DFT results

With r2SCAN+rVV10, we obtain for Cmcm CaPtO3 (110)/F-43m ZnTe (110) a separation work of 1.30 J/m², a closest atomic contact across the interface of 1.88 Å and an interface dipole of 0.51 eV.
With r2SCAN+rVV10, we obtain for P6322 BaAl2O4 (0001)/Pmc21 AlGaN2 (010) [wurtzite (10-10)] a separation work of 2.10 J/m², a closest atomic contact across the interface of 1.89 Å and an interface dipole of -0.59 eV.
Calculations on Pnnm RuAs2 (010)/I-42d CuGaS2 (101) with r2SCAN+rVV10 yield a separation work of 0.638 J/m², a closest atomic contact across the interface of 2.25 Å and an interface dipole of -0.209 eV.
With r2SCAN+rVV10, we obtain for Fm-3m YN (100)/P42/mnm TiO2 (100) a separation work of 0.75 J/m², a closest atomic contact across the interface of 2.36 Å and an interface dipole of -1.96 eV.
With r2SCAN+rVV10, we obtain for Pm-3m LaPd3 (100)/Fm-3m CaSe (100) (remark: this method failed a lab check: work of separation) a separation work of 1.40 J/m².
Calculations on P21/m Pt6Si5 (001)/I-42m Zr3GeO8 (101) with r2SCAN+rVV10 (remark: this method failed a lab check: work of separation) yield a separation work of 1.90 J/m².
With r2SCAN+rVV10, we obtain for P6/mmm TiB2 (10-12)/P4132 Mo3Al2C (100) a separation work of 4.59 J/m², a closest atomic contact across the interface of 1.64 Å and a V_CPD of -0.88 eV.
Calculations on I-42m Cu2WS4 (001)/I41/amd ThCl4 (001) with r2SCAN+rVV10 yield a separation work of 0.28 J/m², a closest atomic contact across the interface of 3.12 Å and an interface dipole of -0.56 eV.
With r2SCAN+rVV10, we obtain for Im-3m Nb (110)/Fm-3m LaP (100) (remark: this method failed a lab check: work of separation) a separation work of 2.34 J/m².
With r2SCAN+rVV10, we obtain for R-3m MgCN2 (01-12)/P63/mmc WSe2 (0001) a separation work of 0.331 J/m², a closest atomic contact across the interface of 3.23 Å and an interface dipole of 0.0139 eV.
Calculations on orthorhombic perovskite-structured CaTiO3 (001) with a Nb (110) overlayer with r2SCAN+rVV10 (remark: this method failed a lab check: a work of adhesion's change between two substrates) yield an ideal work of separation (W_sep) of 2.07 J/m², a Wad (capped at 2γ_metal) of 2.07 J/m² and a wetting angle θ of 99 degrees.
Calculations on N-terminated TaN (0001) (tungsten carbide type) with a Fe (110) overlayer with r2SCAN+rVV10 yield an ideal work of separation (W_sep) of 4.89 J/m², a Wad (capped at 2γ_metal) of 4.89 J/m², a wetting angle θ of 44 degrees and an interface distance d_int of 1.53 Å.